* AgPd$_3$Sc$_4$ (space group P4/mmm, no. 123): r²SCAN bulk modulus 112 GPa